## CdF2(111) grown on CdCl2(0001), fit 2
r2SCAN+rVV10 with HSE06 band edges results
valence-band offset (CdF2 minus CdCl2): -0.374 eV
conduction-band offset (CdF2 minus CdCl2): -0.0107 eV

## rhombohedral RbSmSe2 (R-3m), electrons
hybrid DFT (HSE06) results
Seebeck coefficient at 600 K and a carrier concentration of 1e+18 cm⁻³: -618 μV K⁻¹
Seebeck coefficient at 600 K and a carrier concentration of 1e+19 cm⁻³: -420 μV K⁻¹
Seebeck coefficient at 600 K and a carrier concentration of 1e+20 cm⁻³: -228 μV K⁻¹
Seebeck coefficient at 600 K and a carrier concentration of 1e+21 cm⁻³: -80 μV K⁻¹

## Sr2TiMoO6 (C2/m)
r2SCAN+U results
electron effective mass me* along the b direction: 0.45 m_0
effective mass mn* for electrons 2° away from the c axis: 0.55 m_0
electron effective mass m* along a direction tilted 2° from the reciprocal axis a*: 3.7 m_0

## orthorhombic MnSbO4 (Cmmm)
r2SCAN+U results
square root of the a-axis mean-square displacement of O at 298 K: 0.078 Å
√⟨u_b²⟩ of O at 298 K: 0.086 Å
r.m.s. amplitude of thermal vibration of O along the c-axis at T = 298 K: 0.063 Å

## monoclinic La2Zr2O7 (C2/m), (010) surface, La termination above 2 O
DFT (r2SCAN) results
surface energy γ: 1.06 J/m^2

## Mg2Pt3O8 (C2/m), C on O's site, site 4i at 0.1 0 0.36, in equilibrium with the phases into which the crystal would decompose
r2SCAN with HSE06 band edges results
remark: further charges may be stable
formation energy for EF in the middle of the band gap: 7.46 eV

## triclinic Ti8GeSi7 (P-1)
DFT (r2SCAN) results
magnetization M: 0.00 Bohr magnetons per atom

## monoclinic NiCr(PO4)2 (P21/m)
r2SCAN+U results
electron effective mass m*: 5.50 m_0

## monoclinic Y4Ni2Zn3 (P2/m)
DFT (r2SCAN) results
elastic stiffness constant C44: 35.9 GPa
elastic stiffness constant C55: 28.2 GPa
elastic stiffness constant C66: 28.4 GPa
elastic stiffness constant C15: 4.7 GPa
elastic stiffness constant C25: 0.0 GPa
elastic stiffness constant C35: -6.9 GPa

## Sr2Ir4Ga3Ge (P-4m2)
DFT (r2SCAN) results
400–700 nm absorption cross section per volume of a sphere in water in the small-particle limit: 17 μm²/μm³
700–1350 nm absorption cross section per volume of a sphere in water in the small-particle limit: 5.3 μm²/μm³

## orthorhombic La6InGa2 (Immm)
DFT (r2SCAN) results
average partial charge on lanthanum by Bader partitioning: 0.85 e
average partial charge on indium by Bader partitioning: -1.94 e
average partial charge on gallium by Bader partitioning: -1.58 e

## monoclinic Ba2CuTeO6 (C2/m)
MS2 results
remark: in its own antiferromagnetic order
magnetization M: 0.00 Bohr magnetons per atom

## Ar(111) grown on Ta2O5(100)
r2SCAN+rVV10 with HSE06 band edges results
valence-band offset (Ar minus Ta2O5): -2.13 eV
conduction-band offset (Ar minus Ta2O5): 3.60 eV

## Heusler Ru2TaAl
DFT (r2SCAN) results
formation energy: -0.83 eV/atom

## tetragonal MgCoGe (P4/nmm), +0.75% (001) biaxial strain
DFT-PBEsol results
lowest Γ-point phonon frequency excluding acoustic modes (imaginary reported as negative): 141.1 cm-1

## GaAl4N2P3 (I-4m2), +1.6% biaxial strain in the (001) plane, other dimensions held
DFT (r2SCAN) results
lowest Γ-point phonon frequency excluding acoustic modes (imaginary reported as negative): 101.2 cm-1